[r²SCAN] Ag₄AuO₄ (I4/m): asymmetry parameter η of the Ag EFG tensor = 0.70, electric field gradient (EFG) V_zz at oxygen nuclei = -9.90 ×10²¹ V/m², asymmetry parameter η of the O EFG tensor = 0.73, unsigned quadrupole coupling constant (QCC) of O = 6.13 MHz, max. NQR freq. (O) = 1.70 MHz
[r²SCAN] MgPt₅P (P4/mmm): maximum phonon frequency = 333 cm^-1, mean vibrational frequency = 163 cm^-1, θ_D (from mean phonon frequency) = 313 K, width of the largest phonon bandgap = 54 cm^-1, vibrational energy at 0 K = 30.3 meV/atom, gravimetric heat capacity at constant volume (298 K) = 0.159 kJ/(kg K)